We ran DFT (r2SCAN) on CaAg2GeS4 [I-42m] and found that its hull distance is 37 meV per atom, its cohesion energy is 3.75 eV atom⁻¹ and its density ρ is 4.38 g cm⁻³.